Cu2 In2 Mg1 S5 [Cm, monoclinic] by AMSET without the carriers' screening of phonons (r²SCAN's bands fitted to HSE06's, with spin-orbit coupling) → POP share of the total electron scattering rate at 600 K (pure crystal) 95 %, AMSET peak σS² along the most favourable axis divided by σS² along the least favourable axis at equal n-type doping and 600 K 1.2, peak n-type thermoelectric power factor S²σ at 600 K along the most favorable axis, from AMSET 5.8 μW/(cm K²), electrical conductivity at an electron concentration of 10¹⁹ cm⁻³ and 600 K (AMSET) 142 S/cm, μn from AMSET at 600 K and 10¹⁹ electrons/cm³ 89 cm² V⁻¹ s⁻¹